Task: estimate the r2SCAN result for YNi4Ga6 intermetallic (#187).
Answer: small-sphere absorption in water over the 400–700 nm range 17 μm²/μm³ and small-sphere absorption in water over the 700–1350 nm range 4.3 μm²/μm³

Task: estimate the r2SCAN result for Ba4Pt2Au5 (P2/m).
Answer: small-sphere absorption in water over the 400–700 nm range 16 μm²/μm³ and small-sphere absorption in water over the 700–1350 nm range 6.6 μm²/μm³

Q: What does r2SCAN give for Sc3CS2 (#71)?
A: The small-sphere absorption in water over the 400–700 nm range is 11 μm²/μm³ and the small-sphere absorption in water over the 700–1350 nm range is 17 μm²/μm³.

Q: What does r2SCAN give for Ti6Ir5Zn intermetallic (#12)?
A: The small-sphere absorption in water over the 400–700 nm range is 9.6 μm²/μm³ and the small-sphere absorption in water over the 700–1350 nm range is 3.0 μm²/μm³.

Q: What does r2SCAN give for VMo2Si (vanadium molybdenum silicide) (#40)?
A: The small-sphere absorption in water over the 400–700 nm range is 8.3 μm²/μm³ and the small-sphere absorption in water over the 700–1350 nm range is 3.1 μm²/μm³.

Task: estimate the r2SCAN result for ScMg8Pt6 intermetallic (#148).
Answer: small-sphere absorption in water over the 400–700 nm range 20 μm²/μm³ and small-sphere absorption in water over the 700–1350 nm range 5.7 μm²/μm³

Task: estimate the r²SCAN+rVV10 result for Ca2BiAs2 (calcium bismuth arsenide) (#127).
Answer: small-sphere absorption in water over the 400–700 nm range 14 μm²/μm³ and small-sphere absorption in water over the 700–1350 nm range 11 μm²/μm³

Q: What does r2SCAN give for LaRhPtGe2 (lanthanum rhodium platinum germanide) (#129)?
A: The small-sphere absorption in water over the 400–700 nm range is 18 μm²/μm³ and the small-sphere absorption in water over the 700–1350 nm range is 6.0 μm²/μm³.

Task: estimate the r2SCAN result for ScNbNi4Al2 (P4/mmm).
Answer: small-sphere absorption in water over the 400–700 nm range 12 μm²/μm³ and small-sphere absorption in water over the 700–1350 nm range 7.8 μm²/μm³

Task: estimate the r2SCAN result for TaCo4Au intermetallic (#216).
Answer: small-sphere absorption in water over the 400–700 nm range 12 μm²/μm³ and small-sphere absorption in water over the 700–1350 nm range 4.1 μm²/μm³

Task: estimate the r2SCAN result for MnIrZn2 intermetallic (#139).
Answer: small-sphere absorption in water over the 400–700 nm range 13 μm²/μm³ and small-sphere absorption in water over the 700–1350 nm range 7.9 μm²/μm³

Task: estimate the r2SCAN result for Hf2Pd6Au intermetallic (#12).
Answer: small-sphere absorption in water over the 400–700 nm range 12 μm²/μm³ and small-sphere absorption in water over the 700–1350 nm range 5.2 μm²/μm³

Q: What does r2SCAN give for V2W6Mo (P-3m1)?
A: The small-sphere absorption in water over the 400–700 nm range is 11 μm²/μm³ and the small-sphere absorption in water over the 700–1350 nm range is 4.1 μm²/μm³.

Q: What does r2SCAN give for ZrTa2Mo (Immm)?
A: The small-sphere absorption in water over the 400–700 nm range is 13 μm²/μm³ and the small-sphere absorption in water over the 700–1350 nm range is 4.9 μm²/μm³.

Task: estimate the r2SCAN result for TiTa2W8 intermetallic (#12).
Answer: small-sphere absorption in water over the 400–700 nm range 12 μm²/μm³ and small-sphere absorption in water over the 700–1350 nm range 4.3 μm²/μm³

Task: estimate the r2SCAN result for Pt7InB2 (platinum indium boride) (#21).
Answer: small-sphere absorption in water over the 400–700 nm range 15 μm²/μm³ and small-sphere absorption in water over the 700–1350 nm range 4.6 μm²/μm³